| crystal | symmetry | method | result |
|---|---|---|---|
| Cl₈Pa₂Tl | P1̄ | r2SCAN+rVV10 | average Bader volume per Tl atom 29.9 Å3; average Bader volume per Pa atom 19.7 Å3; average Bader volume per Cl atom 27.2 Å3 |
| CoNa₂O₆Pt₂ | C2/m | r2SCAN+U | average Bader volume per Na atom 8.1 Å3; average Bader volume per Co atom 9.4 Å3; average Bader volume per Pt atom 13.1 Å3; average Bader volume per O atom 13.3 Å3 |
| NaCuAsO4 | P21/c | r2SCAN+U | average Bader volume per Na atom 8.3 Å3; average Bader volume per Cu atom 9.9 Å3; average Bader volume per As atom 7.4 Å3; average Bader volume per O atom 14.6 Å3 |
| GeSb | C2/m | r2SCAN+rVV10 | average Bader volume per Ge atom 23.7 Å3; average Bader volume per Sb atom 32.6 Å3 |
| YCo2Zn5 | Immm | DFT (r2SCAN) | average Bader volume per Y atom 16.3 Å3; average Bader volume per Co atom 15.7 Å3; average Bader volume per Zn atom 15.6 Å3 |
| KLiMnS₂ | I4̄m2 | DFT (r2SCAN) | average Bader volume per K atom 22.0 Å3; average Bader volume per Li atom 3.2 Å3; average Bader volume per Mn atom 13.8 Å3; average Bader volume per S atom 33.7 Å3 |
| Ca2PbOsO6 | R3 | DFT (r2SCAN) | average Bader volume per Ca atom 12.0 Å3; average Bader volume per Pb atom 21.9 Å3; average Bader volume per Os atom 10.5 Å3; average Bader volume per O atom 14.6 Å3 |
| Cl₆Hg₂TlU | Fm3̄m | r2SCAN+U | average Bader volume per Tl atom 33.5 Å3; average Bader volume per Hg atom 50.6 Å3; average Bader volume per U atom 17.3 Å3; average Bader volume per Cl atom 34.9 Å3 |
| CoCr₂Ru | Pmmm | DFT (r2SCAN) | average Bader volume per Cr atom 11.2 Å3; average Bader volume per Co atom 12.0 Å3; average Bader volume per Ru atom 16.9 Å3 |
| Al₅Fe₅Y₂ | Pmmm | DFT (r2SCAN) | average Bader volume per Y atom 15.8 Å3; average Bader volume per Fe atom 19.1 Å3; average Bader volume per Al atom 13.5 Å3 |
| Pd₆RuV₂ | C2/m | DFT (r2SCAN) | average Bader volume per V atom 10.0 Å3; average Bader volume per Ru atom 15.4 Å3; average Bader volume per Pd atom 15.8 Å3 |
| La6CoAu2N | P21/c | DFT (r2SCAN) | average Bader volume per La atom 26.2 Å3; average Bader volume per Co atom 24.3 Å3; average Bader volume per Au atom 37.8 Å3; average Bader volume per N atom 16.1 Å3 |